DFT results

According to DFT (PBE), CrFe4Co10Ga5 [#166] has a volume of the conventional unit cell (hexagonal axes) of 701.4 Å³, a number of formula units Z of 3 and a volume per atom of 11.69 Å³.
At the r2SCAN meta-GGA level, LaCu2B2C [#139] shows a volume of the conventional unit cell of 150.8 Å³ and a number of atoms in the cell of 12.
According to HSE06 hybrid DFT, LiBF4 [Cmcm] has a volume of the conventional unit cell of 268.7 Å³ and a number of atoms in the cell of 24.
At the DFT-LDA level, MgZnTe2 [#156] shows a volume of the conventional unit cell of 360.3 Å³ and a number of formula units Z of 3.
According to r2SCAN meta-GGA, Y5Si4 [#64] has a volume of the conventional unit cell of 855.7 Å³ and a number of atoms in the cell of 36.
At the DFT (PBEsol) level, YAlO3 [Pnma] shows a volume of the conventional unit cell of 203.0 Å³, a number of atoms in the cell of 20 and a volume per atom of 10.15 Å³.
At the HSE06 hybrid DFT level, Au3Sn [#59] shows a volume of the conventional unit cell of 152.6 Å³, a number of formula units Z of 2 and a volume per atom of 19.07 Å³.
According to r2SCAN meta-GGA, Tb3Ga8 [Immm] has a volume of the conventional unit cell of 436.9 Å³, a number of atoms in the cell of 22 and a volume per atom of 19.86 Å³.
According to PET-OMat-S (machine-learned potential), Hg2GeSiAs4 [Fmm2] has a volume of the conventional unit cell of 835.7 Å³ and a number of formula units Z of 4.
According to PET-OMAD-S (machine-learned potential), CsCuS2 [Cmcm] has a volume of the conventional unit cell of 539.1 Å³, a number of formula units Z of 4 and a volume per atom of 33.69 Å³.
At the DFT (PBEsol) level, KRbInAgCl6 [#216] shows a volume of the conventional unit cell of 1089 Å³ and a number of formula units Z of 4.
According to B3LYP, MgO [I4/m] has a volume of the conventional unit cell of 227.0 Å³, a number of atoms in the cell of 16 and a volume per atom of 14.19 Å³.
At the r2SCAN meta-GGA level, Cd4S2TeSe [#119] shows a volume of the conventional unit cell (16 atoms) of 367.6 Å³.
At the HSE06 hybrid DFT level, LiScSn2O6 [#146] shows a volume of the conventional unit cell (hexagonal axes, 30 atoms) of 342.6 Å³.
According to DFT (PBEsol), Fe4Ga [#87] has a volume of the conventional unit cell of 116.5 Å³ and a number of atoms in the cell of 10.
At the r2SCAN+rVV10 level, SrCeAs2 [#194] shows a volume of the conventional unit cell (Z = 2) of 226.8 Å³ and a volume per atom of 28.35 Å³.